r2SCAN gives CaO4Sr3 (Cmmm) (remark: doubtful) an effective mass of electrons of 0.54 m0. r2SCAN+rVV10 predicts that SnBr2 (C2/m) (at 8 GPa) has a lowest optical phonon frequency at Γ (imaginary shown as negative) of 42.96 1/cm.